intermetallic Sc2FeGa8 (P4/mmm) by r²SCAN => states at the Fermi level 0.30 per eV per atom